K2Be2AmF8 (R-3m) | DFT (r2SCAN) | splitting between the top valence band and the next same-spin band: 0.00 eV
Na3SrEu2BiSb2 (Amm2) | r2SCAN+rVV10 | splitting between the top valence band and the next same-spin band: 0.02 eV
Cs2BiPuO6 (Fm-3m) | DFT (r2SCAN) | splitting between the top valence band and the next same-spin band: 0.10 eV
Ra3TiTa2O9 (P-1) | r2SCAN+U | splitting between the top valence band and the next same-spin band: 0.04 eV
RbNaMnCl4 (P21/m) | r2SCAN+U+rVV10 | splitting between the top valence band and the next same-spin band: 0.27 eV
NaZnVCl6 (P-31c) | r2SCAN+U | splitting between the top valence band and the next same-spin band: 0.00 eV
RaFe2(PO4)2 (P-1) | r2SCAN+U | splitting between the top valence band and the next same-spin band: 0.79 eV
Y3IrO7 (Cmcm) | DFT (r2SCAN) | splitting between the top valence band and the next same-spin band: 0.00 eV
OsHCl6 (P-1) | r2SCAN+rVV10 | splitting between the top valence band and the next same-spin band: 0.19 eV
K2TlCrBr6 (P21/c) | r2SCAN+U+rVV10 | splitting between the top valence band and the next same-spin band: 0.00 eV
PbCrPa2O8 (Cmmm) | DFT (r2SCAN) | splitting between the top valence band and the next same-spin band: 0.28 eV
K3CeY2S6 (C2/m) | r2SCAN+rVV10 | splitting between the top valence band and the next same-spin band: 2.02 eV | absolute VBM↑–VBM↓ separation: 1.99 eV
K2CuCoCl6 (P-1) | r2SCAN+U | splitting between the top valence band and the next same-spin band: 0.01 eV
LiYUSe4 (Imma) | r2SCAN+rVV10 | splitting between the top valence band and the next same-spin band: 0.07 eV
Pu4PCl5 (C2/m) | r2SCAN+rVV10 | splitting between the top valence band and the next same-spin band: 0.00 eV
YbCoB5O10 (P21/c) | r2SCAN+U | splitting between the top valence band and the next same-spin band: 0.00 eV
MnInBr3 (Pnma) | r2SCAN+U+rVV10 | splitting between the top valence band and the next same-spin band: 0.00 eV
Li2NiTiO4 (P2/m) | r2SCAN+U | splitting between the top valence band and the next same-spin band: 0.15 eV
CsGdFeO3 (P21/m) | r2SCAN+U | splitting between the top valence band and the next same-spin band: 0.14 eV
MnVO4 (Imma) | r2SCAN+U | splitting between the top valence band and the next same-spin band: 0.00 eV
CrV2O6 (P-1) | r2SCAN+U | splitting between the top valence band and the next same-spin band: 0.03 eV
CoNb2O6 (P42/mnm) | r2SCAN+U | splitting between the top valence band and the next same-spin band: 0.00 eV
BaGeRuO5 (C2/c) | DFT (r2SCAN) | splitting between the top valence band and the next same-spin band: 0.01 eV
InCrF3 (P-1) | r2SCAN+U+rVV10 | splitting between the top valence band and the next same-spin band: 0.86 eV
Sr4MnTiO8 (Cmmm) | r2SCAN+U | splitting between the top valence band and the next same-spin band: 0.05 eV
CsWCl6 (cesium hexachlorotungstate(V)) (R-3) | r2SCAN+U+rVV10 | splitting between the top valence band and the next same-spin band: 0.89 eV
Y6RuBr10 (P-1) | r2SCAN+rVV10 | splitting between the top valence band and the next same-spin band: 0.12 eV
CmO(OH) (P21/m) | DFT (r2SCAN) | splitting between the top valence band and the next same-spin band: 0.09 eV
CaGdO(BO3) (Pnma) | DFT (r2SCAN) | splitting between the top valence band and the next same-spin band: 0.00 eV
CaIrSiO6 (P-31c) | DFT (r2SCAN) | splitting between the top valence band and the next same-spin band: 0.00 eV
Ti17O24N6 (C2) | r2SCAN+U | splitting between the top valence band and the next same-spin band: 0.00 eV
PtRuO4 (I41md) | DFT (r2SCAN) | splitting between the top valence band and the next same-spin band: 0.19 eV